First-principles data

Q: What does r2SCAN+U give for monoclinic CaCrP2O7 (space group P21/c)?
A: The ΔE_hull is 55 meV per atom and the ρ is 3.34 g/cm^3.

Q: What does r2SCAN+rVV10 give for monoclinic PbSn3S6 (space group P21/m)?
A: The ΔE_hull is 61 meV per atom, the cohesive energy is 3.70 eV per atom, the ρ is 5.18 g/cm^3 and the formation energy with SOC is -0.471 eV per atom.

Task: estimate the r2SCAN+rVV10 result for monoclinic C15H17FN2O5 (space group P21).
Answer: ΔE_hull 368 meV per atom, cohesive energy 4.72 eV per atom and ρ 1.48 g/cm^3

Q: What does r2SCAN+rVV10 give for rhombohedral Cs2Pb3HgBr8 (space group R3m)?
A: The ΔE_hull is 131 meV per atom, the cohesive energy is 2.85 eV per atom, the ρ is 4.72 g/cm^3 and the formation energy with SOC is -1.103 eV per atom.

Q: What does r2SCAN+rVV10 give for monoclinic Ba6TlSb2I3 (space group C2/m)?
A: The ΔE_hull is 41 meV per atom, the cohesive energy is 3.58 eV per atom, the ρ is 5.06 g/cm^3 and the formation energy with SOC is -1.449 eV per atom.

Q: What does r2SCAN+rVV10 give for tetragonal CsKTe (space group P4/nmm)?
A: The ΔE_hull is 24 meV per atom, the cohesive energy is 2.65 eV per atom, the ρ is 3.59 g/cm^3 and the formation energy with SOC is -1.242 eV per atom.

Q: What does r²SCAN give for BiScIrO6 (space group P-31c)?
A: The ΔE_hull is 39 meV per atom, the cohesive energy is 5.12 eV per atom, the ρ is 7.64 g/cm^3 and the formation energy with SOC is -1.682 eV per atom.

Q: What does r²SCAN give for monoclinic CuMgF5 (space group C2/c)?
A: The ΔE_hull is 57 meV per atom, the cohesive energy is 3.96 eV per atom and the ρ is 3.75 g/cm^3.

Q: What does r2SCAN+rVV10 give for triclinic CsYCuBr6 (space group P1)?
A: The ΔE_hull is 57 meV per atom, the cohesive energy is 3.54 eV per atom and the ρ is 4.29 g/cm^3.

As measured, AlN (P63mc) has a cohesive energy of 5.76 eV per atom (heats of formation) and a density of 3.26 g/cm³ (point group 6mm).
Q: What does r²SCAN give for wurtzite AlN (space group P63mc)?
A: The ΔE_hull is 0.0 meV per atom, the cohesive energy is 5.82 eV per atom and the ρ is 3.27 g/cm^3.

Task: estimate the r2SCAN+rVV10 result for rhombohedral YCl2 (space group R3m).
Answer: ΔE_hull 33 meV per atom, cohesive energy 4.74 eV per atom and ρ 3.48 g/cm^3

Task: estimate the r²SCAN result for monoclinic Li4SnOsO6 (space group C2).
Answer: ΔE_hull 67 meV per atom, cohesive energy 4.71 eV per atom and ρ 6.19 g/cm^3